Simulation summary

formula & symmetry & functional & DOS at E$_{F}$ [per eV per atom] \\
\hline
Al$_{3}$La & Cmcm & r²SCAN & 0.22 \\
Mg2In3Ga2 & P-1 & r²SCAN & 0.31 \\
LaZrCo10 & Pmmm & r²SCAN & 0.71 \\
CoPPd$_{5}$ & P4/mmm & r²SCAN & 0.28 \\
B$_{3}$Ge$_{2}$Mn$_{8}$ & Pmmn & r²SCAN & 0.32 \\
Ca$_{4}$Mn$_{3}$O$_{10}$Ti & P1 & r2SCAN+U & 0.045 \\
AgHg$_{2}$InS$_{4}$ & Cm & r2SCAN+rVV10 & 0.003 \\
Rh$_{4}$V$_{3}$Zn & Pmma & r²SCAN & 0.52 \\